DFT results

pentlandite Co8FeS8 / DFT (r2SCAN) / CIE 1976 lightness 84 / a* value -3 / colour coordinate b* -1 / C* 3
KBr(110)/CuGaS2(101), fit 2 / r2SCAN+rVV10 / work of interfacial separation 0.445 J/m2 / d_min (film–substrate) 2.49 Å / dipole potential step across the interface -1.78 eV
monoclinic ordered Mg0.5Zn0.5S [Cm] / hybrid DFT (HSE06) / theoretical direct band gap 3.87 eV / theoretical E_g (with SOC) 3.85 eV
orthorhombic GeSSe3Zr [Cmc2_1], conduction-band electrons / HSE06 with spin–orbit coupling / absolute Seebeck coefficient S(T = 900 K) at doping level N = 1e+18 cm⁻³ -679 μV K⁻¹ / absolute Seebeck coefficient S(T = 900 K) at doping level N = 1e+19 cm⁻³ -486 μV K⁻¹ / absolute Seebeck coefficient S(T = 900 K) at doping level N = 1e+20 cm⁻³ -290 μV K⁻¹ / absolute Seebeck coefficient S(T = 900 K) at doping level N = 1e+21 cm⁻³ -105 μV K⁻¹